First-principles data

Compound	Space group	Case	Functional	Remark	Result
wurtzite AlN	P63mc	Ge on Al's site next to Zr on Al's site	r²SCAN	-	metastable (2+/+) thermodynamic transition level above the valence band edge 3.38 eV; metastable (+/0) thermodynamic transition level above the valence band edge 3.21 eV
ferroelectric orthorhombic hafnia	-	Al(Hf)–Ta(Hf) complex	r²SCAN	some electrons of Al_Hf–Ta_Hf(-8) may be the host's own; Al_Hf–Ta_Hf(-8) may not be converged	metastable (7−/8−) thermodynamic transition level above the valence band edge 5.00 eV
hexagonal lanthana	-	N(O)–Zr(La) complex	r²SCAN	the host may rearrange around N_O–Zr_La(+5); N_O–Zr_La(+5) may not be converged	metastable (5+/4+) thermodynamic transition level above the valence band edge 0.76 eV
wurtzite GaN	P63mc	C on Ga's site next to P on N's site	r²SCAN	C_Ga–P_N(+5) may not be converged; C_Ga–P_N can rearrange into a lower defect	metastable (5+/4+) thermodynamic transition level above the valence band edge 0.18 eV
bixbyite indium(III) oxide	Ia-3	Mg(In)–N(O) complex	HSE06	the host may rearrange around Mg_In–N_O(+4)	metastable (4+/3+) thermodynamic transition level above the valence band edge 1.01 eV; metastable (4+/3+) thermodynamic transition level below the conduction band edge 1.59 eV
zinc-blende gallium antimonide	F-43m	Vac(Sb)–H(i) complex	r²SCAN	v_Sb–H_i can rearrange into a lower defect	metastable (2+/+) thermodynamic transition level above the valence band edge 0.15 eV; metastable (+/0) thermodynamic transition level above the valence band edge -0.13 eV
monoclinic zirconium dioxide	P2_1/c	Vac(Zr)–H(i) complex	HSE06	the host may rearrange around v_Zr–H_i(0)	metastable (0/−) thermodynamic transition level above the valence band edge 1.77 eV; metastable (0/−) thermodynamic transition level below the conduction band edge 3.43 eV
HZO	Pc	Al(Hf)–W(Hf) complex, atomically ordered alloy	r²SCAN	-	metastable (2−/3−) thermodynamic transition level above the valence band edge 4.26 eV